DFT results

With DFT (r2SCAN), we obtain for PdBaTeO6 [P312] a cell volume of 137.9 Å³ and a number of atoms in the cell of 9. Calculations on ReLaO2N2 [C2/c] with hybrid DFT (HSE06) yield a volume of the unit cell (Z = 4) of 347.0 Å³. With DFT (PBEsol), we obtain for BiSn3Cu4 [Pmm2] a unit cell volume (Z = 1) of 151.9 Å³. Calculations on Pd3Cd [P63/mmc] with DFT (r2SCAN) yield a cell volume V (8 atoms) of 127.2 Å³. With DFT (PBEsol), we obtain for Ru2BiTiO6 [R3] a unit cell volume (hexagonal axes) of 345.6 Å³ and a number of atoms in the cell of 30. With SCAN, we obtain for Sn2MgS2Se [I4/mmm] a cell volume V (12 atoms) of 284.9 Å³. With DFT (r2SCAN), we obtain for SnAu5K4 [C2/m] a volume of the conventional unit cell of 564.0 Å³ and a number of atoms in the cell of 20. Calculations on Sn8Sb4BrCl3 [R-3m] with DFT (PBE) yield a unit cell volume (hexagonal axes) of 1494 Å³, a number of formula units Z of 3 and a volume per atom of 31.13 Å³. With MACE-MPA-0 (machine-learned potential), we obtain for PtPdZn8 [P4/m] a unit cell volume of 144.3 Å³ and a number of formula units Z of 1. With DFT (r2SCAN), we obtain for CuYGe [P6_3/mmc] a volume of the unit cell (6 atoms) of 114.7 Å³ and a volume per atom of 19.12 Å³. Calculations on LiRaCl3 [Pnma] with r²SCAN0 yield a unit cell volume of 500.6 Å³, a number of atoms in the cell of 20 and a volume per atom of 25.03 Å³. Calculations on SnCe3La3Mg [P-4m2] with MS0 (remark: doubtful) yield a conventional cell volume (Z = 1) of 242.6 Å³.